| compound | symmetry | theory | remark | result |
|---|---|---|---|---|
| CaY4Cu4Zn | No. 83 | DFT (r2SCAN) | - | total spin moment per formula unit 0.00 μB |
| Mg5Rh2Pt4Sn | P4/mmm | DFT-PBEsol | - | net moment 0.00 μB/formula unit |
| TiTaO4 | No. 109 | BEEF-vdW | other calculations of this phase find no net moment | total magnetic moment 1.00 μB per formula unit |
| Gd2Ni2Al | No. 71 | DFT (r2SCAN) | the magnetic order is undecided | magnetic moment 0.00 μB per formula unit |
| Mg(OH)I | Pnma | r2SCAN+rVV10 | - | magnetic moment 0.00 μB/formula unit |
| Fe2AuPdNi4 | No. 123 | DFT-PBEsol | another spin order may be lower | net magnetic moment per f.u. 8.89 μ_B |
| YB3O6 | No. 146 | DFT (r2SCAN) | - | magnetic moment 0.00 μB per formula unit |
| Mn3Br8 | No. 12 | r2SCAN+rVV10 | the magnetic order is undecided | total spin moment per formula unit 0.00 μB |
| Hf2Se3 | No. 70 | r2SCAN+rVV10 | - | total spin moment 0.00 μB per formula unit |
| Sr2Ti2O5 | P42/mmc | DFT (r2SCAN) | the magnetic order is undecided | total magnetic moment 0.26 μB per formula unit |
| ErAuAg | I4mm | PBEsol+U | another spin order may be lower | net magnetic moment per f.u. 2.46 μ_B |
| δ-TiH2 | No. 225 | LAK | - | magnetic moment per formula unit 0.2 μB |
| Cd7Si8BiAs4P12 | No. 1 | r2SCANh | - | total spin moment 0.00 μB/formula unit |
| Li8HfO6 | No. 148 | DFT (r2SCAN) | - | total spin moment per formula unit 0.00 μB |
| UCuC2 | No. 129 | PBEsol+SOC | another spin order may be lower | total spin moment per formula unit 0.64 μB |
| LiPd4Cd8 | No. 139 | DFT (r2SCAN) | - | net magnetic moment 0.00 μB per formula unit |